Calculated properties

CaCoPt₂Ga₄ [#166] by MS-B86bl (remark: another spin order may be lower) => total magnetic moment 1.17 μB/formula unit
Mn₅Co₆Si [#71] by DFT-r2SCAN => total magnetic moment 21.00 μB per formula unit
CeNi2As2 [I4/mmm] by DFT-r2SCAN (remark: the magnetic order is undecided) => magnetic moment per formula unit 0.00 μB
Sc2OsSi [F-43m] by r²SCAN+rVV10 => magnetic moment per formula unit 0.00 μB
Ca2MnBr6 [R-3] by DD-RSH-CAM (remark: another spin order may be lower) => total spin moment 5.00 μB per formula unit
Sc₂O₃ [#167] by DFT-r2SCAN => total magnetic moment 0.00 μB/formula unit
MnUSe3 [Cmcm] by DFT-r2SCAN => total spin moment 0.00 μB per formula unit
RbCaF₃ [#221] by DFT-r2SCAN => total spin moment 0.00 μB/formula unit
Gd₃In₅O₁₂ [#230] by DFT-r2SCAN (remark: the magnetic order is undecided) => net magnetic moment 21.0 μB/formula unit
(NO)(PF₆) [#205] by r²SCAN+rVV10 => total magnetic moment 0.00 μB/formula unit
Sc₄AlN₂Cl [#194] by DFT-r2SCAN => magnetic moment 0.00 μB/formula unit
YbZn₅ [#191] by DFT-PBEsol => total magnetic moment 0.00 μB/formula unit
Ba₂P₂S₆ [#164] by r²SCAN+rVV10 => net magnetic moment 0.00 μB/formula unit
La₄Fe₃CoSn₄N₄ [#121] by SOGGA (remark: another spin order may be lower) => total magnetic moment per formula unit 7.28 μB
CrSi₂ [#123] by DFT-r2SCAN (remark: not the ground state) => net moment 1.84 μB per formula unit
YbCN2 [R-3m] by r²SCAN+rVV10 => magnetic moment per formula unit 0.00 μB
LiBiCr₄O₈ [#44] by DFT-PBE => magnetic moment 0.00 μB/formula unit
LaAlSiH [#129] by DFT-r2SCAN => total spin moment per formula unit 0.00 μB
tetragonal CeC₂ by DFT-PBE => magnetic moment per formula unit 0.00 μB
MgBe₄Se₂S₃ [#36] by r²SCAN+rVV10 => net moment 0.00 μB/formula unit
Ti₄Zn₂N [#227] by DFT-r2SCAN => magnetic moment per formula unit 0.00 μB
In₂SbAs [#115] by HSEsol => net moment 0.00 μB per formula unit
1T-PdS2 [P-3m1] by DFT-r2SCAN => magnetic moment 0.00 μB/formula unit
awaruite (Ni₃Fe) by revPBE => magnetic moment 4.97 μB/formula unit